DFT results

compound  symmetry  system  theory  E_C − E_D [eV]  E_A − E_V [eV]  min(E_T − E_V, E_C − E_T) for the deepest defect level [eV]
Ba2Ta2O7  Cmcm  Sc on Ta's site  r²SCAN, against HSE06's band edges  2.76  2.21  2.19